Computed values

Compound, Space group, Case, Method, Remark, Result
β-Ga2O3, -, "v_Ga-mediated Zr_Ga diffusion, q = -2", HSE06, "r2SCAN's barrier changed by -0.36 eV from the smaller supercell to the larger, so it may not be converged in the cell's size; r2SCAN's value in the smaller cell, where this and the later corrections are taken, differs from the larger cell's by 0.36 eV; this method missed its lab check", E_mig for diffusion along [0 1 0] 2.28 eV
GaP, -, "As migration by the interstitial mechanism, zinc-blende, charge -1", RPA+ on r²SCAN's orbitals, -, 3D migration barrier 1.05 eV
AlAs, F-43m, "Zr migration by the interstitial mechanism, zinc-blende, charge +1, unpaired electrons: 3", r2SCAN, "If the spin changes on the way, to 1 unpaired electrons, the barrier in r2SCAN could be as low as 1.82 eV", 3D migration barrier 2.31 eV
diamond-cubic Si, No. 227, "interstitial Be diffusion, q = +2", r2SCAN, "The lowest form's or the saddle's largest moves, in the smaller cell and then in HSE06, add up to over 0.8 Å, so HSE06's value is less sure", 3D migration barrier 0.04 eV
zinc-blende ZnS, No. 216, "interstitial Cu diffusion, q = +1", HSE06, -, 3D migration barrier 0.47 eV
zinc-blende GaAs, No. 216, "interstitial Au diffusion, q = +1", r2SCAN, -, 3D migration barrier 0.28 eV
CdTe, -, "O migration by the interstitial mechanism, zinc-blende, charge 0", HSE06, this method missed its lab check, 3D migration barrier 1.06 eV
CsCl-type CsCl, -, "Cs vacancy diffusion, q = -1", RPA+ on r²SCAN's orbitals, not checked against measurements, migration energy for a single jump over the shortest distance (4.14 Å) 0.39 eV